Computed values

crystal; symmetry; theory; heat of formation [eV atom⁻¹]
NiRh4Ir5 intermetallic; P4/mmm, #123; r²SCAN; 0.00